According to r2SCAN+rVV10, a 2D slab of Sb2S2Te (180°-twisted bilayer, S-on-S stacking) has a binding energy of the two layers of 0.154 J/m².
According to PET-OMat-S+D3(BJ) (machine-learned potential), a 2D slab of HfSSe (2L, parallel, top-layer Se over bottom-layer Hf) has a binding energy of the two layers of 0.353 J/m².